* tetragonal Sr2PdAg3In4 (P-4m2, no. 115): r²SCAN electronic density of states at the Fermi level N(EF) 0.51 per eV per atom
* Rb2CoF6 (Fm-3m): r2SCAN+U elastic stiffness constant C11 32.7 GPa, elastic stiffness constant C12 16.4 GPa, elastic stiffness constant C44 10.6 GPa
* trigonal ScGaWO6 (P-31c, no. 163): MACE-MPA-0+D3(BJ) (machine-learned potential) volume per atom 11.1 Å3/atom
* orthorhombic ZrCo6Ga6 (Immm, no. 71): r²SCAN Vzz at the Zr nucleus -3.46 ×10²¹ V/m², asymmetry parameter of the electric field gradient at Zr 0.32, magnitude of the Zr quadrupole coupling constant 14.7 MHz, highest nuclear quadrupole resonance frequency of zirconium 4.33 MHz
* tetragonal Ag2ZnSnTe4(110) slab (I-4, no. 82): r²SCAN (remark: may be polar) E_surf 0.35 J m-2
* SrAuZn (Pnma): HSE E_form -0.55 eV/atom
* Ca2LaRuO6 (P-1), on the lattice of Ba2LaRuO6: HSE (remark: doubtful: the cells may differ in a second way, such as a distortion that only some of them made, so their differences needn't come from the stated change) lowest zone-center optical phonon frequency (negative if imaginary) 98.49 cm^-1
* trigonal PtCuAg (P3m1, no. 156): r²SCAN unscreened Drude plasma frequency ħω_p 7.11 eV, minimum unscreened ħω_p over polarizations 5.93 eV, localized surface plasmon resonance quality factor −ε1/ε2 at 633 nm 0.73, absorptance averaged over the solar spectrum in the opaque limit 28 %, daylight transmittance of a 10 nm film 30 %, spectral width of the indefinite-permittivity range 0.00 eV